Simulation summary

NiAs-type NiPo; r2SCAN+rVV10; formation energy per atom: 0.02 eV/atom
Ca$_{2}$Pt$_{3}$ (space group Immm); DFT-r2SCAN; D$_{calc}$: 10.61 g/cm^3; energy of cohesion: 5.25 eV/atom; electronic density of states at the Fermi level N(E$_{F}$): 0.278 per eV per atom
NbOI$_{3}$ (space group C2); rev-vdW-DF2; magnetization M: 0.00 μ_B/atom
P$_{4}$O$_{9}$ (space group Pm), gap: G0W0; G0W0 from r2SCAN; calculated minimum direct G0W0 band gap without excitonic effects: 6.90 eV